First-principles data

## HfSnK$_{2}$Te$_{4}$ (space group P2/m, monoclinic)
r2SCAN results
volume of the conventional unit cell: 276.1 Å³
number of formula units Z: 1

## MgCrF6 (space group R-3)
r²SCANh results
volume of the conventional unit cell (hexagonal axes, 24 atoms): 287.5 Å³

## Al$_{3}$Mn$_{2}$Ge (space group P2$_{1}$, monoclinic)
r2SCAN results
volume of the conventional unit cell: 170.5 Å³
number of atoms in the cell: 12
volume per atom: 14.21 Å³

## ZrSSe (space group P3m1, trigonal)
LDA results
volume of the conventional unit cell (3 atoms): 67.12 Å³
volume per atom: 22.38 Å³

## HgZnS2 (space group R3m)
PET-OMat-S (machine-learned potential) results
volume of the conventional unit cell (hexagonal axes, 12 atoms): 281.0 Å³

## AgBaO$_{2}$ (space group P4/mmm, tetragonal)
r2SCAN results
volume of the conventional unit cell (Z = 1): 66.96 Å³

## Ru4Rh7Pt (space group P-1)
r2SCAN results
volume of the conventional unit cell: 165.2 Å³
number of atoms in the cell: 12

## Cu$_{2}$CsCl$_{3}$ (space group Cmcm, orthorhombic)
r2SCAN results
volume of the conventional unit cell (24 atoms): 635.3 Å³

## HgLa$_{6}$Ge$_{2}$S$_{14}$ (space group P3, trigonal)
r2SCAN results
volume of the conventional unit cell (Z = 1): 551.8 Å³

## Nb10CoIr (space group C2/m)
HSE06 results
volume of the conventional unit cell (Z = 2): 402.0 Å³
volume per atom: 16.75 Å³

## C$_{10}$Br$_{8}$ (space group P2$_{1}$/c, monoclinic)
rVV10 results
volume of the conventional unit cell (Z = 2): 754.4 Å³

## ordered K$_{0.25}$Rb$_{0.75}$LiTe (space group Fmm2, orthorhombic)
PET-OMat-S+D3(BJ) (machine-learned potential) results
volume of the conventional unit cell: 1452 Å³
number of atoms in the cell: 48

## Ni$_{9}$NdMg$_{2}$ (space group R$\bar{3}$m, rhombohedral)
PBE results
volume of the conventional unit cell (hexagonal axes): 487.1 Å³
number of formula units Z: 3

## Hf$_{5}$Sb$_{3}$ (space group Pnma, orthorhombic)
r2SCAN results
volume of the conventional unit cell: 700.8 Å³
number of formula units Z: 4

## AlPt$_{2}$Ti (space group P4mm, tetragonal)
PET-OMAD-S (machine-learned potential) results
volume of the conventional unit cell (Z = 1): 61.88 Å³
volume per atom: 15.47 Å³

## MgCaSrP$_{2}$ (space group Cmc2$_{1}$, orthorhombic)
r2SCAN results
volume of the conventional unit cell: 498.4 Å³
number of atoms in the cell: 20

## ordered In$_{0.75}$Al$_{0.25}$P$_{0.25}$As$_{0.75}$ (space group Pmm2, orthorhombic)
r²SCAN+SOC results
volume of the conventional unit cell (8 atoms): 209.9 Å³

## SnTi$_{3}$C$_{4}$ (space group P$\bar{4}$3m, cubic)
r²SCAN+SOC results
volume of the conventional unit cell: 110.7 Å³
number of atoms in the cell: 8

## AlGaB$_{2}$N$_{4}$ (space group P$\bar{6}$m2, hexagonal)
rev-vdW-DF2 results
volume of the conventional unit cell: 93.79 Å³
number of formula units Z: 1
volume per atom: 11.72 Å³

## Ru$_{2}$WTi (space group P4/mmm, tetragonal)
PBEsol results
volume of the conventional unit cell (4 atoms): 57.25 Å³
volume per atom: 14.31 Å³

## InPt$_{2}$Hf$_{2}$Sb (space group I$\bar{4}$2d, tetragonal)
vdW-DF-cx results
volume of the conventional unit cell: 510.7 Å³
number of atoms in the cell: 24

## Zn$_{4}$Ag$_{4}$Cu (space group I4/mmm, tetragonal)
MACE-MPA-0 (machine-learned potential) results
volume of the conventional unit cell: 281.8 Å³
number of formula units Z: 2

## NiFe$_{2}$Hf$_{3}$ (space group P4/mmm, tetragonal)
r2SCAN results
volume of the conventional unit cell (Z = 1): 92.51 Å³

## cubic K3Sb (space group Fm-3m)
PET-MAD-S 1.6 (machine-learned potential) results
volume of the conventional unit cell (16 atoms): 598.6 Å³

## Al$_{8}$Cu$_{2}$Ag$_{2}$Pt$_{3}$Ni (space group Fmm2, orthorhombic)
r2SCAN results
volume of the conventional unit cell: 925.3 Å³
number of formula units Z: 4

## delafossite-type TaCuN$_{2}$
r2SCAN results
volume of the conventional unit cell (hexagonal axes): 149.1 Å³
number of atoms in the cell: 12

## Y2Co4AlGe3 (space group P-4m2)
r2SCAN results
volume of the conventional unit cell (10 atoms): 157.7 Å³
volume per atom: 15.77 Å³

## TlSmSi (space group Cmcm, orthorhombic)
r²SCAN+rVV10 results
volume of the conventional unit cell (12 atoms): 291.4 Å³

## VHfS$_{4}$ (space group Pc, monoclinic)
PBE results
volume of the conventional unit cell: 226.6 Å³
number of formula units Z: 2

## ordered In$_{0.5}$Ga$_{0.5}$As$_{0.5}$Sb$_{0.5}$ (space group R3m, rhombohedral)
r²SCAN+D3(BJ) results
volume of the conventional unit cell (hexagonal axes): 341.7 Å³
number of atoms in the cell: 12

## AgMg (space group R$\bar{3}$m, rhombohedral)
LDA results
volume of the conventional unit cell (hexagonal axes): 104.9 Å³
number of atoms in the cell: 6

## ZnMg$_{3}$Se$_{4}$ (space group P$\bar{4}$3m, cubic)
PET-MAD-S 1.6 (machine-learned potential) results
volume of the conventional unit cell: 203.3 Å³
number of formula units Z: 1
volume per atom: 25.41 Å³